DFT results

We ran r2SCAN on RbGaSiO4 (P31c) and found that its DOS effective mass m_d* of the conduction band is 0.46 mₑ, its effective density of states in the conduction band at 300 K is 7.8e+18 per cm³, its energy distance from the lowest conduction band to the next is 1.68 eV, its hole effective mass m_p* is 3.6 mₑ, its DOS effective mass m*_DOS (holes) is 6.7 mₑ and its effective density of states in the valence band at 300 K is 4.3e+20 per cm³.

When MgSb2Te4 (R-3m, No. 166) is calculated with r2SCAN+rVV10, the DOS effective mass m_d* of the conduction band is 0.60 mₑ, the effective density of states in the conduction band at 300 K is 1.2e+19 per cm³, the energy distance from the lowest conduction band to the next is 0.30 eV, the hole effective mass m_p* is 0.44 mₑ, the DOS effective mass m*_DOS (holes) is 0.42 mₑ and the effective density of states in the valence band at 300 K is 6.7e+18 per cm³.

We ran r2SCAN+rVV10 on CsCuS4 (P212121, No. 19) and found that its DOS effective mass m_d* of the conduction band is 9.8 mₑ, its effective density of states in the conduction band at 300 K is 7.7e+20 per cm³, its energy distance from the lowest conduction band to the next is 0.00 eV, its hole effective mass m_p* is 6.1 mₑ, its DOS effective mass m*_DOS (holes) is 11 mₑ and its effective density of states in the valence band at 300 K is 9.4e+20 per cm³.

We ran r2SCAN+rVV10 on Fr4TlCl5 (I4, No. 79) and found that its DOS effective mass m_d* of the conduction band is 3.3 mₑ, its effective density of states in the conduction band at 300 K is 1.5e+20 per cm³, its energy distance from the lowest conduction band to the next is 0.53 eV, its hole effective mass m_p* is 2.9 mₑ, its DOS effective mass m*_DOS (holes) is 7.5 mₑ and its effective density of states in the valence band at 300 K is 5.2e+20 per cm³.

We ran r2SCAN+rVV10 on C16H8F4N2S2 (P21/c, No. 14) and found that its DOS effective mass m_d* of the conduction band is 6.5 mₑ, its effective density of states in the conduction band at 300 K is 4.2e+20 per cm³, its energy distance from the lowest conduction band to the next is 0.00 eV, its hole effective mass m_p* is 5.3 mₑ, its DOS effective mass m*_DOS (holes) is 4.3 mₑ and its effective density of states in the valence band at 300 K is 2.3e+20 per cm³.

We ran r2SCAN+U on Rb4CuCo2O7 (P-1, No. 2) and found that its DOS effective mass m_d* of the conduction band is 17 mₑ, its effective density of states in the conduction band at 300 K is 1.8e+21 per cm³, its gap to the next-higher conduction band in the same spin channel is 0.00 eV, its hole effective mass m_p* is 11 mₑ, its DOS effective mass m*_DOS (holes) is 11 mₑ and its effective density of states in the valence band at 300 K is 9.1e+20 per cm³.

We ran r2SCAN+rVV10 on Ac2NpN2Te2 (C2/m, No. 12) and found that its DOS effective mass m_d* of the conduction band is 0.42 mₑ, its effective density of states in the conduction band at 300 K is 6.9e+18 per cm³, its gap to the next-higher conduction band in the same spin channel is 0.50 eV, its hole effective mass m_p* is 0.77 mₑ, its DOS effective mass m*_DOS (holes) is 2.8 mₑ and its effective density of states in the valence band at 300 K is 1.2e+20 per cm³.

When SrCdBiF (P4/nmm) is calculated with r2SCAN+rVV10, the DOS effective mass m_d* of the conduction band is 0.16 mₑ, the effective density of states in the conduction band at 300 K is 1.6e+18 per cm³, the energy distance from the lowest conduction band to the next is 0.04 eV, the hole effective mass m_p* is 0.39 mₑ, the DOS effective mass m*_DOS (holes) is 3.6 mₑ and the effective density of states in the valence band at 300 K is 1.7e+20 per cm³.

When CsV3O6(TeO3)2 (P63, No. 173) is calculated with r2SCAN, the DOS effective mass m_d* of the conduction band is 25 mₑ, the effective density of states in the conduction band at 300 K is 3.1e+21 per cm³, the energy distance from the lowest conduction band to the next is 0.00 eV, the hole effective mass m_p* is 5.5 mₑ, the DOS effective mass m*_DOS (holes) is 16 mₑ and the effective density of states in the valence band at 300 K is 1.6e+21 per cm³.

We ran r2SCAN on MgSc2Se4 (magnesium scandium selenide) (I-42d, No. 122) and found that its DOS effective mass m_d* of the conduction band is 2.3 mₑ, its effective density of states in the conduction band at 300 K is 8.5e+19 per cm³, its energy distance from the lowest conduction band to the next is 0.11 eV, its hole effective mass m_p* is 0.52 mₑ, its DOS effective mass m*_DOS (holes) is 0.52 mₑ and its effective density of states in the valence band at 300 K is 9.4e+18 per cm³.

We ran r2SCAN on Mg2HgCdS4 (I-42m) and found that its DOS effective mass m_d* of the conduction band is 0.22 mₑ, its effective density of states in the conduction band at 300 K is 2.6e+18 per cm³, its energy distance from the lowest conduction band to the next is 2.11 eV, its hole effective mass m_p* is 1.1 mₑ, its DOS effective mass m*_DOS (holes) is 2.0 mₑ and its effective density of states in the valence band at 300 K is 7.3e+19 per cm³.

When TlScP2Se7 (C2, No. 5) is calculated with r2SCAN+rVV10, the DOS effective mass m_d* of the conduction band is 1.1 mₑ, the effective density of states in the conduction band at 300 K is 3e+19 per cm³, the energy distance from the lowest conduction band to the next is 0.40 eV, the hole effective mass m_p* is 1.3 mₑ, the DOS effective mass m*_DOS (holes) is 2.9 mₑ and the effective density of states in the valence band at 300 K is 1.2e+20 per cm³.

We ran r2SCAN+U on Co2Fe3Ti(PO4)6 (R3, No. 146) and found that its DOS effective mass m_d* of the conduction band is 7.8 mₑ, its effective density of states in the conduction band at 300 K is 5.4e+20 per cm³, its gap to the next-higher conduction band in the same spin channel is 1.02 eV, its energy distance to the bottom of the conduction band of opposite spin is 2.57 eV, its hole effective mass m_p* is 9.1 mₑ and its DOS effective mass m*_DOS (holes) is 6.8 mₑ.

We ran r2SCAN on La2MgZnS5 (Cmc21, No. 36) and found that its DOS effective mass m_d* of the conduction band is 0.79 mₑ, its effective density of states in the conduction band at 300 K is 1.8e+19 per cm³, its energy distance from the lowest conduction band to the next is 0.55 eV, its hole effective mass m_p* is 0.97 mₑ, its DOS effective mass m*_DOS (holes) is 1.0 mₑ and its effective density of states in the valence band at 300 K is 2.5e+19 per cm³.

We ran r2SCAN on AuSbOSe (P21, No. 4) and found that its DOS effective mass m_d* of the conduction band is 1.8 mₑ, its effective density of states in the conduction band at 300 K is 6.1e+19 per cm³, its energy distance from the lowest conduction band to the next is 0.27 eV, its hole effective mass m_p* is 1.2 mₑ, its DOS effective mass m*_DOS (holes) is 1.4 mₑ and its effective density of states in the valence band at 300 K is 4.2e+19 per cm³.

When C11H12Cl2N2OS2 (P-1, No. 2) is calculated with r2SCAN+rVV10, the DOS effective mass m_d* of the conduction band is 8.5 mₑ, the effective density of states in the conduction band at 300 K is 6.3e+20 per cm³, the energy distance from the lowest conduction band to the next is 0.00 eV, the hole effective mass m_p* is 7.4 mₑ, the DOS effective mass m*_DOS (holes) is 5.5 mₑ and the effective density of states in the valence band at 300 K is 3.2e+20 per cm³.

When YbCrO3 (ytterbium chromite) (Pnma, No. 62) is calculated with r2SCAN+U, the DOS effective mass m_d* of the conduction band is 45 mₑ, the effective density of states in the conduction band at 300 K is 7.6e+21 per cm³, the gap to the next-higher conduction band in the same spin channel is 0.00 eV, the hole effective mass m_p* is 4.0 mₑ, the DOS effective mass m*_DOS (holes) is 5.4 mₑ and the effective density of states in the valence band at 300 K is 3.2e+20 per cm³.

We ran r2SCAN on NaTlPtO4 (Imma, No. 74) and found that its DOS effective mass m_d* of the conduction band is 0.63 mₑ, its effective density of states in the conduction band at 300 K is 1.3e+19 per cm³, its energy distance from the lowest conduction band to the next is 0.88 eV, its hole effective mass m_p* is 1.7 mₑ, its DOS effective mass m*_DOS (holes) is 2.2 mₑ and its effective density of states in the valence band at 300 K is 8.1e+19 per cm³.

When FeAl2S4 (iron thioaluminate) (I-42m, No. 121) is calculated with r2SCAN, the DOS effective mass m_d* of the conduction band is 9.2 mₑ, the effective density of states in the conduction band at 300 K is 7e+20 per cm³, the gap to the next-higher conduction band in the same spin channel is 0.16 eV, the hole effective mass m_p* is 14 mₑ, the DOS effective mass m*_DOS (holes) is 20 mₑ and the effective density of states in the valence band at 300 K is 2.2e+21 per cm³.

When Sr2CdO2Br2 (C2/m, No. 12) is calculated with r2SCAN, the DOS effective mass m_d* of the conduction band is 0.39 mₑ, the effective density of states in the conduction band at 300 K is 6.2e+18 per cm³, the energy distance from the lowest conduction band to the next is 2.04 eV, the hole effective mass m_p* is 2.7 mₑ, the DOS effective mass m*_DOS (holes) is 5.8 mₑ and the effective density of states in the valence band at 300 K is 3.5e+20 per cm³.

When CaMgSi (calcium magnesium silicide) (Pnma, No. 62) is calculated with r2SCAN, the DOS effective mass m_d* of the conduction band is 1.3 mₑ, the effective density of states in the conduction band at 300 K is 3.8e+19 per cm³, the energy distance from the lowest conduction band to the next is 0.00 eV, the hole effective mass m_p* is 0.34 mₑ, the DOS effective mass m*_DOS (holes) is 0.44 mₑ and the effective density of states in the valence band at 300 K is 7.2e+18 per cm³.

When BaIr2F12 (P-1, No. 2) is calculated with r2SCAN+rVV10, the DOS effective mass m_d* of the conduction band is 31 mₑ, the effective density of states in the conduction band at 300 K is 4.3e+21 per cm³, the gap to the next-higher conduction band in the same spin channel is 0.02 eV, the hole effective mass m_p* is 26 mₑ, the intralayer hole effective mass is 17 mₑ and the DOS effective mass m*_DOS (holes) is 19 mₑ.

When BaVSbO6 (P-31c, No. 163) is calculated with r2SCAN, the DOS effective mass m_d* of the conduction band is 1.8 mₑ, the effective density of states in the conduction band at 300 K is 6.1e+19 per cm³, the energy distance from the lowest conduction band to the next is 0.00 eV, the hole effective mass m_p* is 4.8 mₑ, the DOS effective mass m*_DOS (holes) is 5.9 mₑ and the effective density of states in the valence band at 300 K is 3.6e+20 per cm³.

When FrCoTaO2F4 (C2, No. 5) is calculated with r2SCAN+U, the DOS effective mass m_d* of the conduction band is 5.5 mₑ, the effective density of states in the conduction band at 300 K is 3.2e+20 per cm³, the gap to the next-higher conduction band in the same spin channel is 0.00 eV, the hole effective mass m_p* is 15 mₑ, the DOS effective mass m*_DOS (holes) is 14 mₑ and the effective density of states in the valence band at 300 K is 1.4e+21 per cm³.

When Gd3InO6 (Cmc21, No. 36) is calculated with r2SCAN, the DOS effective mass m_d* of the conduction band is 0.49 mₑ, the effective density of states in the conduction band at 300 K is 8.7e+18 per cm³, the gap to the next-higher conduction band in the same spin channel is 1.49 eV, the hole effective mass m_p* is 2.8 mₑ, the DOS effective mass m*_DOS (holes) is 3.1 mₑ and the effective density of states in the valence band at 300 K is 1.4e+20 per cm³.

We ran r2SCAN+rVV10 on RbKNaBP2 (C2/m, No. 12) and found that its DOS effective mass m_d* of the conduction band is 3.3 mₑ, its effective density of states in the conduction band at 300 K is 1.5e+20 per cm³, its energy distance from the lowest conduction band to the next is 0.35 eV, its hole effective mass m_p* is 2.1 mₑ, its DOS effective mass m*_DOS (holes) is 2.6 mₑ and its effective density of states in the valence band at 300 K is 1e+20 per cm³.

When Gd2Mn2O7 (Fd-3m) is calculated with r2SCAN+U, the DOS effective mass m_d* of the conduction band is 0.87 mₑ, the effective density of states in the conduction band at 300 K is 2e+19 per cm³, the gap to the next-higher conduction band in the same spin channel is 0.00 eV, the energy distance to the bottom of the conduction band of opposite spin is 1.50 eV, the hole effective mass m_p* is 1.8 mₑ and the DOS effective mass m*_DOS (holes) is 3.3 mₑ.

When K2PbUBr8 (P2/m, No. 10) is calculated with r2SCAN+U, the DOS effective mass m_d* of the conduction band is 13 mₑ, the effective density of states in the conduction band at 300 K is 1.1e+21 per cm³, the gap to the next-higher conduction band in the same spin channel is 0.41 eV, the energy distance to the bottom of the conduction band of opposite spin is 1.11 eV, the hole effective mass m_p* is 1.4 mₑ and the DOS effective mass m*_DOS (holes) is 1.5 mₑ.

When C12H15ClN4O7 (P-1, No. 2) is calculated with r2SCAN+rVV10, the DOS effective mass m_d* of the conduction band is 6.6 mₑ, the effective density of states in the conduction band at 300 K is 4.3e+20 per cm³, the energy distance from the lowest conduction band to the next is 0.08 eV, the hole effective mass m_p* is 27 mₑ, the DOS effective mass m*_DOS (holes) is 13 mₑ and the effective density of states in the valence band at 300 K is 1.2e+21 per cm³.

When RuVCl6 (P31m, No. 157) is calculated with r2SCAN+U+rVV10, the DOS effective mass m_d* of the conduction band is 3.2 mₑ, the effective density of states in the conduction band at 300 K is 1.4e+20 per cm³, the gap to the next-higher conduction band in the same spin channel is 0.30 eV, the energy distance to the bottom of the conduction band of opposite spin is 1.50 eV, the hole effective mass m_p* is 3.2 mₑ and the DOS effective mass m*_DOS (holes) is 3.7 mₑ.

We ran r2SCAN on HfO2 (hafnium dioxide) (Pbcn, No. 60) and found that its DOS effective mass m_d* of the conduction band is 1.7 mₑ, its effective density of states in the conduction band at 300 K is 5.6e+19 per cm³, its energy distance from the lowest conduction band to the next is 0.00 eV, its hole effective mass m_p* is 3.2 mₑ, its DOS effective mass m*_DOS (holes) is 8.2 mₑ and its effective density of states in the valence band at 300 K is 5.9e+20 per cm³.

We ran r2SCAN+rVV10 on Pu2Cl8F (P-1, No. 2) and found that its DOS effective mass m_d* of the conduction band is 9.3 mₑ, its effective density of states in the conduction band at 300 K is 7.1e+20 per cm³, its gap to the next-higher conduction band in the same spin channel is 0.10 eV, its hole effective mass m_p* is 9.8 mₑ, its DOS effective mass m*_DOS (holes) is 11 mₑ and its effective density of states in the valence band at 300 K is 8.8e+20 per cm³.